Calculated properties

When Cs$_{2}$CdH$_{2}$Br$_{6}$ in C2/m is calculated with r2SCAN+rVV10, the energy above hull is 54 meV/atom, the cohesive energy is 2.61 eV/atom and the density is 4.28 g/cm³.